Q: What does r2SCAN give for beta-O7Si2Y2 (remark: doubtful: two programs disagree under PBEsol)?
A: The linear CTE α_avg (300 K) is 1.255 ppm/K.
Experimentally, O7Si2Y2 (C2/m) has a linear thermal expansion coefficient of 3.88 10⁻⁶/K (β, ceramic, 298 to 1373 K).